Computed values

TaTiC₂ [P-3m1, #164] by LDA => conventional cell volume 123.7 Å³, number of atoms in the cell 12, volume per atom 10.31 Å³
Zn₄Ba₄Ge₁₉ [I-42m, #121] by r2SCAN => cell volume V (54 atoms) 1239 Å³, volume per atom 22.94 Å³
Ga₂MnI₈ [C2/m, #12] by r2SCAN+U+rVV10 => conventional cell volume 858.2 Å³, number of formula units Z 2
BeBaP₂O₇ [C2, #5] by r2SCAN => unit cell volume (Z = 2) 279.0 Å³
Y4Ag4Se3STe4 [Pm] by HSE06 => volume of the unit cell 430.4 Å³, number of atoms in the cell 16
příbramite (CuSbSe₂) [Pnma, #62] by r2SCAN => volume of the conventional unit cell 384.7 Å³, number of formula units Z 4, volume per atom 24.05 Å³
Ti3AlC [Pm-3m] by WC => unit-cell volume 71.21 Å³, number of atoms in the cell 5
Zn2AsI [I-42d] by r2SCAN => unit cell volume (16 atoms) 436.8 Å³, volume per atom 27.30 Å³
HfSr₂S₄ [I4/mmm, #139] by PBEsol => cell volume (14 atoms) 351.3 Å³, volume per atom 25.09 Å³
Th₂Cu₃K₃S₇ [Cmcm, #63] by AM05 => volume of the unit cell 1402 Å³, number of atoms in the cell 60
SbAlPAs [Pmm2, #25] by PBE => cell volume V 91.93 Å³, number of formula units Z 1
Al₂NP [R3m, #160] by PET-OMat-S (machine-learned potential) => conventional cell volume (hexagonal axes) 182.6 Å³, number of formula units Z 3, volume per atom 15.22 Å³
rock-salt SnSe [Fm-3m, #225] by HSE06 (remark: doubtful: the cell's symmetry or starting geometry may have kept it from a lower structure) => unit cell volume (8 atoms) 216.3 Å³, volume per atom 27.03 Å³
PbSi₇ [I-42m, #121] by GFN1-xTB (tight binding) => cell volume (16 atoms) 382.9 Å³
C₁₂H₁₄O₄S₃ [P-1, #2] by r2SCAN+rVV10 => unit cell volume 648.1 Å³, number of atoms in the cell 66
VGa2 [Fddd] by r2SCAN => cell volume 813.8 Å³, number of formula units Z 16
ZrNiCl₆ [R-3, #148] by r2SCAN+U => conventional cell volume (hexagonal axes) 557.0 Å³, number of atoms in the cell 24, volume per atom 23.21 Å³
In₅S₅Cl [P2₁/m, #11] by PBE => cell volume 554.1 Å³, number of formula units Z 2
ZnCdO₂ [P-4m2, #115] by PBE => conventional cell volume 58.25 Å³, number of atoms in the cell 4
BaPAs [P2₁/m, #11] by r2SCAN (remark: doubtful: it relaxed to a cell whose proportions differ from the given one's by over 8%) => unit cell volume (6 atoms) 166.7 Å³
Be₅K₂H₁₂ [Cm, #8] by r2SCAN => volume of the conventional unit cell (Z = 2) 411.5 Å³, volume per atom 10.83 Å³
ZnCd₃RbPAs₂ [Pmm2, #25] by HSE06 => unit cell volume (8 atoms) 206.4 Å³, volume per atom 25.81 Å³
AgInSnO4 [Pmc21] by MACE-MPA-0 (machine-learned potential) => unit-cell volume 190.3 Å³, number of formula units Z 2, volume per atom 13.60 Å³
Ga₃InN₄ [R3m, #160] by AM05 => cell volume V (hexagonal axes) 301.6 Å³, number of atoms in the cell 24, volume per atom 12.57 Å³